Calculated properties

| compound | space group | theory | remark | result |
|---|---|---|---|---|
| tetragonal TiTaSn | I4/mmm | PET-OMAD-S (machine-learned potential) | - | volume of the conventional unit cell 228.7 Å³; number of formula units Z 4 |
| CdZnS2 | P3m1 | PBE | - | unit-cell volume 92.87 Å³; number of formula units Z 1 |
| tetragonal KScTi2O6 | I-42m | PBEsol | - | volume of the unit cell (20 atoms) 217.2 Å³ |
| orthorhombic LiSrSb | Pnma | r²SCAN | - | unit-cell volume 330.2 Å³; number of formula units Z 4 |
| trigonal Ag2TlGaO4 | P-3m1 | HSE06 | - | volume of the conventional unit cell 112.0 Å³; number of atoms in the cell 8 |
| beta-InSe | P63/mmc | PBE+D3(BJ) | - | unit cell volume 236.3 Å³; number of atoms in the cell 8 |
| orthorhombic WNbPt2 | Cmmm | BEEF-vdW | - | volume of the conventional unit cell (Z = 2) 128.7 Å³ |
| YGe2 | P6/mmm | r²SCAN-L | - | volume of the unit cell 65.04 Å³; number of formula units Z 1 |
| orthorhombic IrCu2Al3 | Fmm2 | SevenNet-l3i5 (machine-learned potential) | doubtful: it relaxed to a cell whose proportions differ from the given one's by over 8% | unit cell volume 341.0 Å³; number of formula units Z 4 |
| MnCo2 | Cmcm | MEAM (force field) | - | unit cell volume (12 atoms) 135.0 Å³ |
| InBiGe2P4 | I-4 | PET-OMat-S (machine-learned potential) | - | unit-cell volume (Z = 2) 394.6 Å³ |
| BaPbI | R-3m | r²SCAN+D3(BJ) | - | cell volume V (hexagonal axes) 787.5 Å³; number of atoms in the cell 18 |
| Na3Ag2Cl5 | R-3m | PBE | - | volume of the unit cell (hexagonal axes) 679.0 Å³; number of atoms in the cell 30 |
| cubic Ba2IrPdO6 | Fm-3m | PBEsol | doubtful | unit cell volume 533.6 Å³; number of atoms in the cell 40 |
| ScPb2TaO6 | Pmm2 | SevenNet-0 (machine-learned potential) | - | unit cell volume (10 atoms) 141.6 Å³; volume per atom 14.16 Å³ |
| Sr2ZnRhO5 | Cmc21 | r²SCAN | - | volume of the conventional unit cell (36 atoms) 469.1 Å³ |
| cubic FeRe3O12 | I4132 | r²SCAN+U | - | volume of the conventional unit cell (128 atoms) 4224 Å³ |
| hexagonal ZnS | P63/mmc | PBEsol | - | unit cell volume (Z = 2) 64.13 Å³ |
| cubic SrLu2O4 | Fd-3m | r²SCAN | - | unit cell volume (Z = 8) 887.0 Å³ |
| monoclinic NiMn2I6 | C2/m | r²SCAN+U+rVV10 | - | unit cell volume 588.8 Å³; number of atoms in the cell 18 |
| A-type Ce2O3 | - | AM05 | - | unit cell volume (5 atoms) 74.25 Å³; volume per atom 14.85 Å³ |
| trigonal Ba3HfTiSnO9 | P3m1 | mBEEF | - | cell volume 207.0 Å³; number of atoms in the cell 15 |
| rhombohedral HfZrVTe6 | R3 | rVV10 | - | cell volume (hexagonal axes) 803.4 Å³; number of formula units Z 3 |
| tetragonal BiZnNbO6 | P-421m | r²SCAN | - | unit cell volume (18 atoms) 219.4 Å³ |